First-principles data

Task: estimate the HSE06 + spin-orbit coupling result for the InAs0.25Sb0.75/InAs0.4375Sb0.5625 heterojunction grown on InAs0.25Sb0.75(001) (remark: a layer has next to no gap).
Answer: conduction band discontinuity ΔE_c (positive if higher in InAs0.4375Sb0.5625) -0.089 eV, valence band discontinuity ΔE_v (positive if higher in InAs0.25Sb0.75) 0.050 eV, theoretical band gap of InAs0.25Sb0.75 -0.051 eV and theoretical band gap of InAs0.4375Sb0.5625 -0.090 eV